Compound, Space group, Functional, Result
CsCl-type IrLu, -, PBEsol, unit cell volume 36.40 Å³; number of atoms in the cell 2; volume per atom 18.20 Å³
TaHfN, "Cmmm, #65", r2SCAN-L, volume of the conventional unit cell 173.2 Å³; number of atoms in the cell 12; volume per atom 14.43 Å³
normal spinel magnesium orthostannate, "Fd-3m, #227", r²SCAN, unit cell volume 628.7 Å³; number of atoms in the cell 56
ordered Cd0.25Hg0.75S, "P3m1, #156", SevenNet-0 (machine-learned potential), conventional cell volume 430.8 Å³; number of atoms in the cell 16
Sn2BiNi4Sb, "I4/mmm, #139", r²SCAN, conventional cell volume 292.4 Å³; number of atoms in the cell 16; volume per atom 18.27 Å³
K4H3(OH), Fmm2, rev-vdW-DF2, cell volume 715.7 Å³; number of formula units Z 4
Sc2CCl2, "R-3m, #166", r2SCAN+rVV10, "unit cell volume (hexagonal axes, 15 atoms) 269.7 Å³"
RuAlO4, "P21/c, #14", r²SCAN, unit cell volume 117.5 Å³; number of atoms in the cell 12; volume per atom 9.790 Å³
Mg3GeO, "Pm-3m, #221", PBEsol, volume of the unit cell (5 atoms) 74.51 Å³
NiPtCo6, "P4/mmm, #123", PBEsol, unit cell volume (Z = 1) 89.14 Å³; volume per atom 11.14 Å³
ZnMg2S3, "P63/mcm, #193", SCAN, unit cell volume 222.4 Å³; number of formula units Z 2
AuGeSb, "P3m1, #156", SOGGA, cell volume (3 atoms) 63.11 Å³
KLiMgS2, I-4m2, MACE-MPA-0+D3(BJ) (machine-learned potential), cell volume V (10 atoms) 215.7 Å³
AuCa2N, "R-3m, #166", MACE-MPA-0 (machine-learned potential), "volume of the unit cell (hexagonal axes, Z = 3) 248.1 Å³; volume per atom 20.68 Å³"
Zn2MgSc, "Fm-3m, #225", r²SCAN, volume of the unit cell (Z = 4) 278.9 Å³; volume per atom 17.43 Å³
zincblende titanium(IV) carbide, "F-43m, #216", SevenNet-l3i5 (machine-learned potential), cell volume V (8 atoms) 105.9 Å³
NiCaSb, "F-43m, #216", r²SCAN, unit cell volume (Z = 4) 261.2 Å³
SnSr3N, "Pm-3m, #221", r2SCAN+rVV10, conventional cell volume (5 atoms) 141.6 Å³; volume per atom 28.32 Å³
Y3LaO4Br2I2, "I4mm, #107", SevenNet-l3i5+D3(BJ) (machine-learned potential), conventional cell volume 544.5 Å³; number of atoms in the cell 24
SnPbCl4, "Pmn21, #31", r2SCAN+rVV10, unit cell volume 309.0 Å³; number of formula units Z 2
Ti2WB6, R-3m, PBEsol, "unit cell volume (hexagonal axes, Z = 3) 226.9 Å³"
Bi4Te2S, "R-3m, #166", optB86b-vdW, "volume of the conventional unit cell (hexagonal axes, 21 atoms) 681.7 Å³"
CuAuYSi2, "I-4m2, #119", HSE06, cell volume V (10 atoms) 169.9 Å³; volume per atom 16.99 Å³
cubic gallium mononitride, -, BEEF-vdW, unit-cell volume (Z = 4) 95.06 Å³